First-principles data

At the r2SCAN+U level, LiMnVO5 (space group P-1, #2) shows a volume of 12.1 Å³/atom.